Calculated properties

Mg2GeO4 (Fd-3m, cubic), +2.25% (001) biaxial strain / HSE06@PBE / calculated minimum direct band gap: 4.899 eV [measured: Mg2GeO4 (spinel, Fd-3m): optical gap 5.1 eV (film, spectroscopic ellipsometry)]
Hf2TaC2N (P-3m1, trigonal) / SevenNet-l3i5 (machine-learned potential) / bulk modulus B0: 268 GPa
Ru2Si (ruthenium silicide) (P-62m, hexagonal), using the Pd2Si cell parameters / SCAN / net magnetization: 0.28 μB/atom
Y-Pd-In compound Y2Pd2In (Cmmm, orthorhombic) / r²SCAN / atomic volume: 22.5 Å^3/atom
ZrC2 (zirconium carbide) (P6/mmm, hexagonal) / PW91 / electronic density of states near the Fermi level (within about 0.2 eV): 0.319 states/eV per atom / avg. Fermi velocity vF: 8.015 10⁵ m/s
perovskite KMgF3 (Pm-3m, cubic) / GGA-PBEsol (remark: doubtful) / hole effective mass (harmonic mean over directions): 2.455 m_e
defect chalcopyrite ZnGa2Te4 (I-4) / PET-OMAD-S (machine-learned potential) / C44: 27.83 GPa / νH: 0.240 / longitudinal sound velocity vl (polycrystalline): 3.241 km/s / polycrystalline transverse sound velocity: 1.895 km/s / Debye temperature from elastic wave velocities: 202.4 K
Ba3Fe(CN)3 (P6_3/m, hexagonal) / r²SCAN / calculated band gap Eg: 0.00 eV